DFT results

Formula & Space group & Theory & Cell volume [Å³] & Number of formula units Z \\
\hline
Li6GeSbSeS & I4mm & vdW-DF3-opt2 & 351.8 & 2 \\
Zr5CoBi3 & P63/mcm & r2SCAN & 394.6 & 2 \\